Computed values

a learned potential, harmonic, at constant volume, on a structure that the potential relaxed and DFT didn't predicts that In₇Ag₈Cs₁₆BrCl₄₈ in I4/mmm has a harmonic vibrational heat capacity at T = 298 K using a machine-learning force field (MLFF) of 1920 J/(mol K).